Computed values

According to r2SCAN+rVV10, CuAu-type In₀.₅Ga₀.₅As (temperature: 300 K) has a lattice thermal conductivity of 21 W/(m K), an isotopically pure lattice thermal conductivity of 21 W/(m K), a lattice thermal conductivity in 100 nm grains of 8.3 W/(m K), a lattice thermal diffusivity of 14 mm²/s, an isochoric heat capacity of 1.55 MJ/(m³ K) and a heat capacity weighted anharmonic linewidth percent of frequency of 0.83. Experiment gives In0.5Ga0.5As (alloy, F-43m) a thermal conductivity of 0.05 W/(cm K) (polycrystal, lattice part, minimum of the alloy series).
According to r2SCAN+rVV10, BeGeSb₂ [I-42d] (temperature: 600 K) has a lattice thermal conductivity (a) of 16 W/(m K), a lattice thermal conductivity (b) of 16 W/(m K) and a lattice thermal conductivity (c) of 16 W/(m K).
At the r²SCAN level, Ge₃O₄ [P4₂/mbc] (temperature: 300 K) shows a lattice thermal conductivity (a) of 7.2 W/(m K), a lattice thermal conductivity (b) of 7.2 W/(m K) and a lattice thermal conductivity (c) of 14 W/(m K).
According to r²SCAN, Cu₃NbTeSe₃ [R3m] (temperature: 600 K) has a lattice thermal conductivity of 2.2 W/(m K), an isotopically pure lattice thermal conductivity of 2.2 W/(m K), a lattice thermal conductivity in 100 nm grains of 1.5 W/(m K), a lattice thermal diffusivity of 1.3 mm²/s, an isochoric heat capacity of 1.73 MJ/(m³ K) and a heat capacity weighted anharmonic linewidth percent of frequency of 4.2.
According to r²SCAN, RbScO₂ [P6₃/mmc] (temperature: 300 K) has a lattice thermal conductivity (a) of 9.9 W/(m K), a lattice thermal conductivity (b) of 9.9 W/(m K) and a lattice thermal conductivity (c) of 7.0 W/(m K).
According to r²SCAN, FeAl₃ [P4₂/mnm] (temperature: 300 K) has a lattice thermal conductivity (a) of 9.5 W/(m K), a lattice thermal conductivity (b) of 9.5 W/(m K) and a lattice thermal conductivity (c) of 7.3 W/(m K). In experiments on FeAl3 (C2/m), the thermal conductivity is 7.95 W/(m K) (thin reaction layer between steel and cast Al).
According to r2SCAN+U, In3CrO6 [R-3] (at 600 K) has a lattice thermal conductivity of 6.3 W/(m K), an isotopically pure lattice thermal conductivity of 6.3 W/(m K), a lattice thermal conductivity in 100 nm grains of 3.9 W/(m K), a lattice thermal diffusivity of 2.0 mm²/s, an isochoric heat capacity of 3.16 MJ/(m³ K) and a heat capacity weighted anharmonic linewidth percent of frequency of 3.2.
At the r²SCAN level, LaYO₃ [Ibca] (temperature: 600 K) shows a lattice thermal conductivity of 3.0 W/(m K), an isotopically pure lattice thermal conductivity of 3.0 W/(m K), a lattice thermal conductivity in 100 nm grains of 2.2 W/(m K), a lattice thermal diffusivity of 1.3 mm²/s, an isochoric heat capacity of 2.38 MJ/(m³ K) and a heat capacity weighted anharmonic linewidth percent of frequency of 4.8.
According to r2SCAN+rVV10, Bi₂OSe₂ [P4/nmm] (temperature: 300 K) has a lattice thermal conductivity (a) of 2.6 W/(m K) and a lattice thermal conductivity (b) of 2.6 W/(m K).
According to r²SCAN, HoMoO4F [P21/c] (at 600 K) has a lattice thermal conductivity of 1.5 W/(m K), an isotopically pure lattice thermal conductivity of 1.6 W/(m K), a lattice thermal conductivity in 100 nm grains of 1.4 W/(m K), a lattice thermal diffusivity of 0.56 mm²/s, an isochoric heat capacity of 2.76 MJ/(m³ K) and a heat capacity weighted anharmonic linewidth percent of frequency of 6.4.
At the r²SCAN level, SrGeTeO₆ [P312] (temperature: 600 K) shows a lattice thermal conductivity of 4.9 W/(m K), an isotopically pure lattice thermal conductivity of 4.9 W/(m K), a lattice thermal conductivity in 100 nm grains of 3.9 W/(m K), a lattice thermal diffusivity of 1.8 mm²/s, an isochoric heat capacity of 2.80 MJ/(m³ K) and a heat capacity weighted anharmonic linewidth percent of frequency of 2.4.
At the r²SCAN level, Cu2MgO4 [I41/a] (at 300 K) shows a lattice thermal conductivity of 6.1 W/(m K), an isotopically pure lattice thermal conductivity of 6.2 W/(m K), a lattice thermal conductivity in 100 nm grains of 4.6 W/(m K), a lattice thermal diffusivity of 1.9 mm²/s, an isochoric heat capacity of 3.21 MJ/(m³ K) and a heat capacity weighted anharmonic linewidth percent of frequency of 2.2.